First-principles data

At the r2SCAN+rVV10 and r2SCAN level, B2 BaSe shows a strongest Raman line efficiency of 0 ×10⁻⁹ per cm per sr, a total Raman efficiency of 0 ×10⁻⁹ per cm per sr and a mean electronic permittivity of 6.16. In the lab, BaSe (rock-salt, Fm-3m) shows an electronic permittivity of 4.97.

According to DFT (r2SCAN), CaAg2SbS4 (space group I-4m2) has a volume of 21.0 Å³/atom.